First-principles data

DFT-r2SCAN gives NaLiTeF6 [P42nm] a first-neighbor distance r(Li–F) of 2.06 Å, a first-neighbor distance r(Te–F) of 2.08 Å and a first-neighbor distance r(Na–F) of 2.21 Å. DFT-r2SCAN predicts that H6 Ir1 Rb1 Sr1 [F4̄3m] has an average Bader charge of Rb of 0.77 e, an average Bader charge of Sr of 1.60 e, an average Bader charge of Ir of 0.04 e and an average Bader charge of H of -0.40 e.